Calculated properties

Formula; Space group; Method; Result
BaVO3; No. 1; PBE+U; cell volume V (25 atoms) 338.8 Å³
InSbS4; C2/m; PET-OMAD-S (machine-learned potential); cell volume (12 atoms) 274.2 Å³
Sn2GePb7; R3m; LDA; "cell volume (hexagonal axes) 1102 Å³; number of formula units Z 3; volume per atom 36.75 Å³"
Mn2FeCoAl2; P4mm; PBEsol; unit cell volume (6 atoms) 68.12 Å³
InGa3Al2As6; No. 6; r2SCAN; "cell volume 284.2 Å³; number of formula units Z 1"
NbWO4; No. 31; PET-MAD-S 1.6 (machine-learned potential); "unit-cell volume 136.3 Å³; number of formula units Z 2"
A15 V3As; No. 223; r2SCAN; volume of the unit cell (Z = 2) 104.1 Å³
LiHTe; No. 26; PBEsol; "volume of the unit cell 267.6 Å³; number of formula units Z 4"
thallium fluoride; No. 194; r²SCANh; unit cell volume (8 atoms) 171.4 Å³
Tm2S3; P63/mcm; r2SCAN; "unit-cell volume 269.9 Å³; number of formula units Z 2; volume per atom 26.99 Å³"
PtSn4-type IrSn4; -; PBEsol; "volume of the conventional unit cell (20 atoms) 455.1 Å³; volume per atom 22.76 Å³"
iridium triantimonide; No. 204; MACE-MPA-0+D3(BJ) (machine-learned potential); "volume of the conventional unit cell 802.2 Å³; number of atoms in the cell 32"
Ca3Mg; No. 194; PET-OMAD-S (machine-learned potential); unit cell volume (Z = 2) 279.7 Å³
Sb2GaP2As; No. 156; PBE; volume of the unit cell (Z = 1) 183.5 Å³
EuPt5H4; No. 65; r2SCAN; "unit-cell volume (20 atoms) 250.4 Å³; volume per atom 12.52 Å³"
YGaSe2; R3m; HSE06; unit cell volume (hexagonal axes, Z = 3) 318.7 Å³
B1 zirconium carbide; -; SCAN; "unit-cell volume 104.2 Å³; number of formula units Z 4"
Sr2GeAs4; No. 122; r²SCAN+rVV10; unit-cell volume (28 atoms) 761.3 Å³
La3NiPd2Sn3; No. 189; r2SCAN; "volume of the conventional unit cell 210.6 Å³; number of formula units Z 1"
Bi16PdGe16Te47; P1; r²SCAN+rVV10; unit cell volume (80 atoms) 2703 Å³
In2AlSb3; No. 156; PBE; "volume of the unit cell 412.3 Å³; number of formula units Z 2; volume per atom 34.35 Å³"
CsTlMnCl6; F-43m; HSE06; "unit-cell volume 1089 Å³; number of atoms in the cell 36"
Cd2NiH4; No. 65; PBEsol; "conventional cell volume 276.7 Å³; number of atoms in the cell 28; volume per atom 9.882 Å³"
SnGeTe2; No. 6; LDA; "unit cell volume 114.8 Å³; number of formula units Z 1; volume per atom 28.70 Å³"
VNbO4; No. 12; PET-OMat-S (machine-learned potential); "unit cell volume (Z = 4) 322.9 Å³; volume per atom 13.45 Å³"
Cs2NaLiTeSe; No. 24; PET-OMat-S+D3(BJ) (machine-learned potential); "unit cell volume 809.3 Å³; number of atoms in the cell 24; volume per atom 33.72 Å³"
Ni19Ge12; No. 5; r2SCAN; unit cell volume (62 atoms) 764.5 Å³
AgCuS; Pnma; r2SCAN; "volume of the unit cell (12 atoms) 213.5 Å³; volume per atom 17.79 Å³"
P2NH3S2; Cm; r²SCAN+D4; "unit-cell volume 525.1 Å³; number of formula units Z 4; volume per atom 16.41 Å³"
Ca2PtSi; No. 11; HSE06; unit cell volume (8 atoms) 197.7 Å³
Mg4Ir2InGe; No. 187; r2SCAN; "conventional cell volume 146.3 Å³; number of formula units Z 1"
Cd2ZnI6; No. 162; r2SCAN; cell volume V (9 atoms) 331.9 Å³